* trigonal Zr<sub>2</sub>TaC<sub>3</sub> (P-3m1): PET-OMat-S (machine-learned potential) unit cell volume (Z = 1) 74.16 Å³, volume per atom 12.36 Å³
* Ra2YGaTe5 (P-1): DFT-r2SCAN unit cell volume 684.0 Å³, number of formula units Z 2
* Zr2VRh5 (Pbam): DFT-r2SCAN unit cell volume (16 atoms) 246.7 Å³
* VMoO5 (Amm2): DFT-PBE unit cell volume (14 atoms) 175.5 Å³
* NiPdSi2O8 (Imm2): DFT-r2SCAN unit cell volume (24 atoms) 208.9 Å³
* LiPt2 (Fd-3m): CHGNet 0.3.0 (machine-learned potential) unit cell volume (Z = 8) 413.6 Å³
* monoclinic Ti<sub>8</sub>WBi<sub>2</sub> (C2/m): DFT-r2SCAN unit cell volume (22 atoms) 412.1 Å³
* triclinic C<sub>44</sub>H<sub>22</sub>F<sub>4</sub>N<sub>4</sub> (P-1): r2SCAN+rVV10 unit cell volume 742.2 Å³, number of atoms in the cell 74, volume per atom 10.03 Å³